First-principles data

TaCu3 [P-6m2]; PBEsol; cell volume (Z = 1) 53.42 Å³; volume per atom 13.35 Å³
CdI2-type HfS2; LDA; volume of the unit cell (Z = 1) 62.57 Å³; volume per atom 20.86 Å³
H2Hf2N3 [No. 166]; r2SCAN+D4; volume of the unit cell (hexagonal axes) 212.9 Å³; number of formula units Z 3
AgSb3 [No. 166]; HSE06; unit cell volume (hexagonal axes, 12 atoms) 313.0 Å³; volume per atom 26.08 Å³
HfN3SiZr [No. 156]; r2SCAN; cell volume 62.71 Å³; number of formula units Z 1
As3In5P2 [No. 119]; r2SCAN+D3(BJ)-ATM; cell volume V 541.1 Å³; number of atoms in the cell 20
Fe3Mn [No. 187]; PBEsol; unit cell volume 39.70 Å³; number of formula units Z 1
Al2Mg9Pt4Rh6 [No. 139]; r2SCAN; conventional cell volume 626.2 Å³; number of atoms in the cell 42
Au2In2Sn [No. 164]; PBEsol; unit cell volume (Z = 1) 116.0 Å³
S6Ta3V [No. 182]; r2SCAN; volume of the conventional unit cell (20 atoms) 353.0 Å³; volume per atom 17.65 Å³
AgCd2GaTe4 [I-42m]; r2SCAN+rVV10; volume of the conventional unit cell (Z = 2) 517.4 Å³
PbPt3S4Se4 [P2/m]; rVV10; volume of the unit cell (12 atoms) 261.5 Å³; volume per atom 21.79 Å³
B2Na3O6Y [No. 14]; r2SCAN; unit-cell volume 286.8 Å³; number of formula units Z 2
AuS5Sc7 [No. 63]; r2SCAN; unit cell volume (52 atoms) 974.5 Å³; volume per atom 18.74 Å³
Hg4ZnSe2Te3 [R3m]; Stillinger-Weber (force field); conventional cell volume (hexagonal axes) 903.3 Å³; number of formula units Z 3; volume per atom 30.11 Å³
hexagonal Sb2Te; r2SCAN+rVV10; volume of the conventional unit cell 286.2 Å³; number of atoms in the cell 9; volume per atom 31.80 Å³
CdTe; PET-OMAD-S (machine-learned potential); unit cell volume (8 atoms) 274.1 Å³; volume per atom 34.27 Å³
zinc-blende GeSn; GFN1-xTB (tight binding); cell volume V (8 atoms) 226.2 Å³; volume per atom 28.28 Å³
GaGd4S9Sb [No. 41]; revPBE+D3; cell volume V (Z = 8) 2545 Å³
BSe [No. 42]; rev-vdW-DF2; unit cell volume 263.6 Å³; number of formula units Z 8; volume per atom 16.47 Å³
AlBa2O4 [No. 139]; PBEsol; cell volume (Z = 2) 199.9 Å³; volume per atom 14.28 Å³
N3NbO2Ti2 [No. 12]; r2SCAN; cell volume V (32 atoms) 381.8 Å³; volume per atom 11.93 Å³
BaCuGe [No. 194]; r2SCAN; volume of the conventional unit cell (Z = 2) 155.9 Å³
CdMgOS2Zn [No. 36]; SevenNet-l3i5 (machine-learned potential); volume of the conventional unit cell 457.9 Å³; number of atoms in the cell 24
Cl6IrLiRb [No. 163]; PBEsol; unit cell volume 499.1 Å³; number of atoms in the cell 18
hexagonal close-packed Ni; HSE06 (remark: doubtful: the cell isn't fully relaxed); cell volume (2 atoms) 21.84 Å³
LaYAl2O6 [I-42m]; SevenNet-0+D3(BJ) (machine-learned potential); unit cell volume (20 atoms) 210.4 Å³
wolframite-type GaNbO4; HSE06; unit cell volume (Z = 2) 126.6 Å³; volume per atom 10.55 Å³
F4Te4Zr3 [No. 156]; r2SCAN+D4; conventional cell volume 267.2 Å³; number of formula units Z 1
Mo3Nb5 [No. 123]; r2SCAN; unit cell volume (8 atoms) 136.2 Å³
Hf2OZr [No. 52]; r2SCAN; cell volume V 279.5 Å³; number of formula units Z 4
ZnCdSn3O8 [Cm]; r2SCAN; cell volume V (Z = 2) 338.7 Å³